First-principles data

r²SCAN+rVV10 gives the SiC(100) (F-43m)/tetragonal Cu2CdSiTe4(001) interface a work of separation of 2.24 J m-2, a d_min (film–substrate) of 2.03 angstrom and an interface dipole of 2.28 eV.